DFT results

Formula, Symmetry, Method, Remark, Result
Zn2NiSeO6, C2/c, r2SCAN+U, -, net moment 2.0 μB/formula unit
D019 Fe3Ge, P63/mmc, r2SCAN, -, net moment 7.62 μB/formula unit
KBaBi2O6, Fm-3m, r2SCAN, -, total spin moment 0.00 μB/formula unit
ReMoS3Se, P3m1, rev-vdW-DF2, -, magnetic moment 0.43 μB per formula unit
La2Ni4CoSi3, P-4m2, PBEsol+SOC, another spin order may be lower, magnetic moment 2.15 μB per formula unit
Re4Pt3, P-3m1, r2SCAN, -, net moment per formula unit 0.00 μB
Sr2Ni2Ir, Immm, r2SCAN, -, net magnetic moment 0.19 μB/formula unit
Sc3Mg, P6_3/mmc, PBEsol, the magnetic order is undecided, magnetic moment per formula unit 0.6 μB
ThTi2Si2C, Pmma, r2SCAN, -, net magnetic moment 0.00 μB/formula unit
titanium(III) oxyfluoride (TiOF), P4_12_12, HSE03, -, net moment 1.00 μB/formula unit
Rh4BeAl3, I4/mmm, r2SCAN, -, net magnetic moment 0.00 μB/formula unit
SrLaAlGeO6, P4/nmm, r2SCAN, -, net moment per formula unit 0.00 μB